When V2Ir3Pt3 intermetallic [Pm, #6] is calculated with r²SCAN, the nearest neighbours (V–Ir) is 2.66 Å, the nearest neighbours (Ir–Pt) is 2.68 Å, the nearest neighbours (Pt–Pt) is 2.69 Å and the nearest neighbours (V–Pt) is 2.69 Å.